formula, space group, system, method, remark, result
AlₓMo₁₋ₓN (x = 0.75), "P6₃mc, no. 186", chemically disordered alloy, r²SCAN, -, mixing energy 168.0 meV/atom; interaction parameter 1.792 eV per shared site; net spin moment 0.03 μB/atom; density 4.35 g/cm³; volume above Vegard's law 3.1 %
Mg3GaO, Pm-3m, -, AM05, -, lowest optical phonon at the zone centre (negative if imaginary) 158.9 cm⁻¹
tetragonal CsBrF, "I4/mmm, no. 139", -, r2SCAN+rVV10, -, nearest neighbours (Br–Br) 2.39 Å; nearest neighbours (Br–F) 2.47 Å; nearest neighbours (Cs–F) 2.91 Å
anatase TiO₂, "I4₁/amd, no. 141", p-type carriers, HSE06 + spin-orbit coupling, -, highest power factor over relaxation time (300 K) 21 ×10¹⁰ W/(m K² s); highest power factor over relaxation time (600 K) 57 ×10¹⁰ W/(m K² s); highest power factor over relaxation time (900 K) 84 ×10¹⁰ W/(m K² s)
orthorhombic CuRu₃Ti₄, "Fmmm, no. 69", -, PET-OMAD-S (machine-learned potential), -, bulk modulus 185 GPa
SrTi2O5, Cmcm, -, r2SCAN + spin-orbit coupling, -, valence spin splitting 0.00 meV; valence spin splitting coefficient α 0.00 eV Å; conduction spin splitting 0.00 meV; conduction spin splitting coefficient α 0.00 eV Å
Rb2Cu2HfS4, C222, -, HSE, -, calculated band gap 3.31 eV
LiAgAlBS4, I-4, -, r²SCAN, -, net moment 0.00 μB per atom
orthorhombic InSiP₃, "Pnma, no. 62", "N dopant on a P site (N_P), Wyckoff position 4c at (0.13, 0.25, 0.1), growth conditions giving the defect its lowest formation energy", r2SCAN with HSE06 band edges, -, formation energy with Fermi level at valence band top (charge 0) 1.90 eV
tetragonal SnMnF₄, "I4₁md, no. 109", -, r2SCAN+U, -, nearest neighbours (Mn–F) 2.11 Å; nearest neighbours (Sn–F) 2.27 Å
Ba2Ca2As2O, I4/mmm, -, r2SCAN+rVV10, -, electron density of states mass 0.33 m_e; effective density of conduction states at 300 K 4.7e+18 per cm³; distance to the next conduction band 1.16 eV; hole mass 0.34 m_e; hole density of states mass 0.80 m_e; effective density of valence states at 300 K 1.8e+19 per cm³
orthorhombic PbHf₂SiO₈, "Cmm2, no. 35", -, BEEF-vdW, -, lowest optical phonon at the zone centre (negative if imaginary) 72.62 cm⁻¹
monoclinic CoSr₂O₃Cl, "P2₁/m, no. 11", -, r2SCAN+U, -, net moment 0.00 μB per atom
C in place of Si at the interface of Er3Si5(0001) on Si(111), -, 1.3×10¹⁴ per cm², r²SCAN, another sort of site lies lower; an idealized interface; this method failed its lab check, "energy relative to the main interface site (in place of Si, in the interior of Er3Si5) 0.60 eV; energy relative to the main interface site (as an interstitial, in the interior of Er3Si5) -0.06 eV"
tetragonal HgF, "I4/mmm, no. 139", -, r2SCAN+rVV10, -, electron mass (in the ab plane) 0.95 m_e; electron mass (along c) 0.18 m_e
orthorhombic Ga₂EuTe₄, "Cccm, no. 66", -, r2SCAN+rVV10, -, "electrons per atom (filled shells, Te 5s) 1.7; band centre from the Fermi level (filled shells, Te 5s) -11.56 eV; electrons per atom (filled shells, Te 5p) 4.3; band centre from the Fermi level (filled shells, Te 5p) -3.03 eV"
cubic ZnPt₇, "Fm-3m, no. 225", -, PET-OMat-S (machine-learned potential), -, lowest optical phonon at the zone centre (negative if imaginary) 64.64 cm⁻¹
monoclinic Fe₂Sc₂GeSiC, "Cm, no. 8", -, r²SCAN, -, states at the Fermi level 0.39 per eV per atom
hexagonal AlB₂, "P6/mmm, no. 191", +2.4% uniaxial strain parallel to [11-20], HSE, -, lowest optical phonon at the zone centre (negative if imaginary) 269.5 cm⁻¹
Y2Cu3Al, Fmmm, -, r²SCAN, -, calculated band gap 0.00 eV
trigonal TcAgNaCl₆, "P-31c, no. 163", -, r²SCAN, -, distance to the next valence band of its spin 0.00 eV
orthorhombic GaScCa, "Pnma, no. 62", -, r²SCAN, -, calculated band gap 0.29 eV
tetragonal Fe₅Hf₂GeB₂, "P4/mbm, no. 127", -, r²SCAN, -, volume 11.6 Å³ per atom
gamma-P₃N₅, "Imm2, no. 44", -3% axial strain along [100] at fixed cross-section, r²SCAN, -, "energy relative to the unstrained cell 25.52 meV/atom; uniaxial stress, positive in tension -29.62 GPa"
MoB/AlN(10-10) interface, -, -, r²SCAN, -, interface energy 3.03 J/m²
orthorhombic Ni₆Mg₆Y, "Immm, no. 71", -, r²SCAN, -, permittivity at 633 nm (ε1) -9.7; permittivity at 633 nm (ε2) 15
Zn3BeTe4, P-43m, -, r2SCAN+rVV10, -, highest phonon frequency 431 cm-1; highest longitudinal phonon frequency at gamma 431 cm-1; mean phonon frequency 163 cm-1; Debye temperature of the mean phonon frequency 313 K; widest phonon gap 196 cm-1; zero point energy 30.4 meV/atom
PdSi(111) on CuS(0001), -, -, r2SCAN+rVV10, -, work of separation 1.50 J/m²; shortest distance across 2.32 Å; contact potential 1.09 eV
orthorhombic Ga₄Bi₂O₉(010) slab, "Pbam, no. 55", "terminated by Bi (out of BiGa), with 2 O, Ga (out of BiGa), O, O, Ga₂O, O, O, BiGa, 2 O, 2 O, BiGa and O beneath", r²SCAN, -, filled surface states above valence top 0.35 eV; tensile surface stress averaged over directions 1.4 N/m
trigonal Zn₂MgSrGe₂, "P-3m1, no. 164", "(0001) in-plane biaxial strain of -2.4%, no out-of-plane cell relaxation", GGA-PBEsol, -, lowest optical phonon at the zone centre (negative if imaginary) 46.39 cm⁻¹
tetragonal Pt₂CoFe, "P4/mmm, no. 123", -, r²SCAN, -, density of states within about 0.4 eV of the Fermi level 0.485 states/eV per atom; spin polarisation near the Fermi level -39.31 %; highest zone-centre vibration of the computed cell 244.2 cm⁻¹; largest spin moment on one atom 3.379 μB
orthorhombic Ga₂Sr₂BaSi₂, "Immm, no. 71", -, GGA-PBEsol, -, volume 27.3 Å³ per atom